At the r2SCAN meta-GGA level, InGa6Sb5As2 [R3m] shows a lattice constant a of 4.292 Å, a cell parameter along the c axis of 73.55 Å, a mass per unit volume of 5.484 g cm⁻³, a nearest-neighbor distance averaged over all atoms of 2.582 Å, a shortest In nearest-neighbour distance of 2.639 Å and a maximum distance from In to its first-shell neighbors of 2.832 Å.

According to MACE-MPA-0 (machine-learned potential), ordered Mg₀.₅Hg₀.₅S [I4̄2d] has a volume of 25.1 Å³/atom.

According to r²SCAN+rVV10, C30H40Br2O2S2 [P-1] has a shortest C–H distance of 1.08 Å, a shortest C–O distance of 1.36 Å, a shortest C–C distance of 1.37 Å, a shortest C–S distance of 1.72 Å and a shortest C–Br distance of 1.89 Å.

According to PET-MAD-S 1.6 (machine-learned potential), Cu₂HfP₂ [P3̄m1] (at 8 gigapascals) has a lowest zone-centre optic mode frequency (negative when imaginary) of 117.7 cm⁻¹.

According to r2SCAN meta-GGA, a Fe_In center in In₂BP₃ [I4̄m2] (1-in-10 replacement) (remark: doubtful) has a substitution energy of 0.32 eV.

According to r2SCAN meta-GGA, CaYRh₂ [P4/mmm] has an unscreened Drude plasma energy of 5.87 eV, a smallest eigenvalue of the unscreened plasma frequency tensor of 5.82 eV, a lowest volume plasmon energy E_p of 10.55 eV, a plasmonic quality factor −ε_1/ε_2 at 633 nm of 0.60, a total solar absorptance of an opaque surface of 38 % and a visible light transmittance of a 10 nm film of 42 %.

According to PBEsol+DMFT, LiIr₂CuO₆ [R3] has a largest long-lived d-shell local moment in the paramagnetic state of 0.949 μ_B and a largest unscreened (instantaneous) d-shell local moment of 1.006 μ_B.

At the WC level, Ba₂La₂SbAs [Cmcm] shows a density of states within about 0.4 eV of the Fermi energy of 1.071 states/eV per atom.

According to r2SCAN meta-GGA, Sr₂CaBiO₆ [P2₁/c] has a K/μ of 2.35, a longitudinal sound velocity of 5.29 km s⁻¹, a speed of sound (transverse waves) of 2.75 km s⁻¹, a mean sound speed of 3.08 km s⁻¹, a Debye characteristic temperature of 371 K and a minimal lattice thermal conductivity (k_min) of 0.98 W/m·K.

According to MACE-MPA-0 (machine-learned potential), CoSeS [Pmn2₁] has a formation energy of -0.32 eV atom⁻¹.

According to PBEsol+D3, CsNa₂P [Fm3̄m] has a lowest zone-centre optic mode frequency (negative when imaginary) of 83.90 cm⁻¹.

At the r2SCAN meta-GGA level, Y₃Ir₂Ag [P4/mmm] shows an interband part of Im ε(ω) at a photon energy of 0.5 eV of 66, an interband part of Im ε(ω) at a photon energy of 0.75 eV of 37, an interband part of Im ε(ω) at a photon energy of 1 eV of 29, an interband part of Im ε(ω) at a photon energy of 1.25 eV of 22, an interband part of Im ε(ω) at a photon energy of 1.5 eV of 17 and an interband part of Im ε(ω) at a photon energy of 2 eV of 9.9.

At the r²SCAN+rVV10 level, ScZrSb2 [R-3m] shows a C_abs/V of a small sphere in water (400–700 nm) of 13 μm²/μm³ and a C_abs/V of a small sphere in water (700–1350 nm) of 8.0 μm²/μm³.

According to r²SCAN+rVV10 with HSE06 band edges, a Sb_Al center in ordered Ga₀.₈₇₅Al₀.₁₂₅Sb [F4̄3m] (optimal growth conditions for forming the defect) (remark: further charges may be stable) has a defect formation energy ΔH_D,q (q = +2, E_F = E_V) of 0.73 eV, a defect formation energy ΔH_D,q (q = +1, E_F = E_V) of 1.07 eV and a defect formation energy ΔH_D,q (q = 0, E_F = E_V) of 1.81 eV.

According to r2SCAN meta-GGA, TaNi₅Zn₄ [P4/mmm] has a mean Bader charge on tantalum atoms of 0.87 e, a mean Bader charge on nickel atoms of -0.35 e and a mean Bader charge on zinc atoms of 0.22 e.

According to r²SCAN+rVV10, Bi₂Sn₂Te₅ [P3̄m1] has a total solar absorptance of an opaque surface of 39 %, a visible light transmittance of a 10 nm film of 11 %, a width of the energy range where the principal components of Re ε differ in sign of 0.00 eV and an average interband ε₂ between 800 and 2500 nm of 30.

According to r2SCAN meta-GGA, CdZn₂S₂Te [P3m1] has a formation energy of -0.74 eV atom⁻¹.

At the MACE-MPA-0 (machine-learned potential) level, InAu₂Bi [Pm] (remark: doubtful: it relaxed to a cell whose proportions differ from the given one's by over 8%; without LO-TO splitting) shows a highest optical phonon frequency at Γ of 105 cm⁻¹.

According to r2SCAN meta-GGA, SrIn₅Ga₂ [Immm] has a formation energy of -0.20 eV atom⁻¹.

According to RPBE, monoclinic tungsten dioxide has a theoretical E_g of 0.00 eV.

At the r2SCAN meta-GGA level, K₂NaPO₄ [Pnma] shows a total magnetic moment per atom of 0.00 μ_B/atom.

According to r2SCAN meta-GGA, MoCr₃Ga₂C₂ [P3m1] has a magnetic ordering temperature in the mean-field approximation of 1010 K and a magnon band width of 477 meV.

According to HSE06 hybrid DFT, a V_Si center in BiSiTe₃ [P3̄1m] has a triple acceptor level (2−/3−) above E_v of 1.08 eV and a triple acceptor level (2−/3−) below E_c of 0.10 eV.

At the r2SCAN meta-GGA level, ZnMnO3 [R-3] shows a theoretical min. direct gap of 2.19 eV.